Calculated properties

crystal, symmetry, system, functional, remark, result
"Ga2AsP(112) [zincblende (110)] on top of TiO2(112) [I41/amd], lattice match 2", -, -, r2SCAN+rVV10, -, work of separation per unit area 0.249 J m⁻²; minimum distance across the interface d_min 1.66 angstrom; interface dipole -0.719 eV
Mn4P6ON12, I-43m, -, DFT-HSE06, -, high-frequency dielectric constant ε_∞ 4.02; RI 2.00; double refraction 0.000; normal-incidence reflectivity from ε_∞ 0.112; electronic part of the polarisability (α_el) 32.3 Å³ per formula unit
NaZrS2, "R-3m, #166", -, DFT-r2SCAN, -, density of states at the Fermi level 0.37 per eV per atom
NaPrTe2, "Fd-3m, #227", Zr dopant on a Pr site (Zr(Pr)), DD-RSH-CAM, further charges may be stable; 4f levels left out, (1+/0) level relative to the valence band maximum 1.44 eV; (1+/0) level's depth below the conduction band minimum 0.42 eV
MnAlCr2Se6, "R3, #146", -, DFT-r2SCAN, -, net spin moment 1.00 μ_B/atom
Y5AuTe4, "I4/m, #87", "temperature: 300, mass of: Au, mass: 127.6", "Boltzmann equation in r2SCAN, with Au's mass set to 127.6", "without scattering by electrons; metallic, and in good metals electrons carry most of the heat; the lattice part leaves out scattering by electrons, so may be too high", "directionally averaged κ_L at 300 K from the r2SCAN phonon BTE with one element's mass altered 9.04 W/mK; maximum directional κ_L at 300 K from the r2SCAN phonon Boltzmann transport equation with one element's mass modified 12.60 W/mK; lattice thermal conductivity along the least conductive direction at 300 K (BTE, r2SCAN, one element's atomic mass modified) 7.27 W/mK; ratio of maximum to minimum directional lattice thermal conductivity at 300 K from the Boltzmann transport equation with r2SCAN and an altered atomic mass for one element 1.73; isotopically pure average lattice thermal conductivity at 300 K (r2SCAN, BTE, one element's mass changed) 9.19 W/mK; a-axis lattice thermal conductivity κ_lat at 300 K with mass substitution on one element (r2SCAN, phonon BTE) 7.27 W/mK"
AuSb(PO4)2, C2/m, -, DFT-r2SCAN, -, nearest-neighbour P–O distance 1.48 angstrom; nearest-neighbour Sb–O distance 1.95 angstrom; nearest-neighbour Au–O distance 2.01 angstrom
RbMnCr2O8, P-1, -, r2SCAN+U, -, max. atomic-sphere spin moment m_s 3.25 μ_B
RbK5Br6, "C2/m, #12", -, r2SCAN+rVV10, -, m_e* (DOS) 0.38 m_0; effective density of states in the conduction band at 300 K 5.9e+18 cm⁻³; splitting between the lowest and second-lowest conduction bands 1.86 eV; hole effective mass m_p* 3.1 m_0; hole DOS effective mass 5.3 m_0; effective density of states in the valence band at 300 K 3.1e+20 cm⁻³
Y5SbAs4, I4/m, -, r2SCAN+rVV10, -, 400–700 nm absorption cross section per volume of a sphere in water in the small-particle limit 12 μm²/μm³; 700–1350 nm absorption cross section per volume of a sphere in water in the small-particle limit 4.1 μm²/μm³
OsAl2, I4/mmm, -, a fit to the RPA's screening (on r2SCAN's bands), -, inverse screening radius 1.41 Å⁻¹
C2/m CuAl(10-1) on R-3m RbTmO2(10-14), -, -, r2SCAN+rVV10, -, minimum distance across the interface d_min 1.83 angstrom; interface dipole 2.92 eV